DFT-r2SCAN predicts that VFeRhGa (F-43m) has a bulk modulus K of 196 GPa.
PET-OMat-S (machine-learned potential) gives K2HgTe (Fm-3m) a bulk modulus K of 14 GPa.
r2SCAN+rVV10 predicts that BaHfBi2 (R-3m) has a bulk modulus K of 51 GPa.
MACE-MPA-0 (machine-learned potential) predicts that Ni4In3 (I4/mmm) (remark: doubtful: it relaxed to a cell whose proportions differ from the given one's by over 8%) has a bulk modulus K of 99 GPa.
DFT-r2SCAN predicts that Co3AlSi5 (C2/c) has a bulk modulus K of 181 GPa.
DFT-r2SCAN gives Nd2BeBO2 (Immm) a bulk modulus K of 114 GPa.
DFT-r2SCAN gives Rb2CrH5 (P4/mmm) a bulk modulus K of 20 GPa.
DFT-r2SCAN gives YMg5Pd6 (P2/m) a bulk modulus K of 99 GPa.
r2SCAN+rVV10 gives InGeTe3 (P-31m) a bulk modulus K of 27 GPa.
r2SCAN+rVV10 predicts that BaSr2Pd2 (Cmc21) has a bulk modulus K of 26 GPa.
r2SCAN+rVV10 predicts that Th3AuAsSe (Imm2) has a bulk modulus K of 101 GPa.
DFT-r2SCAN gives SrAl4Sb2O12 (I4/m) a bulk modulus K of 159 GPa.
DFT-r2SCAN predicts that Y4PS3 (I4/mmm) has a bulk modulus K of 96 GPa.
DFT-r2SCAN predicts that Ba3CaPd (Pm-3m) has a bulk modulus K of 17 GPa.
HISS+SOC gives Ag2UO4 (I4/mmm) a bulk modulus K of 102 GPa.
DFT-r2SCAN gives La5Ge2C2 (Pbam) a bulk modulus K of 58 GPa.
DFT-r2SCAN gives MgB12 (Fm-3m) a bulk modulus K of 209 GPa.
DFT-PBEsol gives Ti4VPd3 (P4/mmm) a bulk modulus K of 167 GPa.
DFT-r2SCAN gives Ti3GeO8 (C222) a bulk modulus K of 200 GPa.
DFT-r2SCAN predicts that Sb3O3S (R-3) has a bulk modulus K of 18 GPa.
DFT-r2SCAN predicts that Cs2NaInF6 (Fm-3m) has a bulk modulus K of 41 GPa.
DFT-r2SCAN predicts that ScRhCuZn (I-4m2) has a bulk modulus K of 139 GPa.
DFT-r2SCAN gives MgBeSi2P4 (I-4) a bulk modulus K of 89 GPa.
DFT-r2SCAN predicts that Sr4MgIn (P4/mmm) has a bulk modulus K of 18 GPa.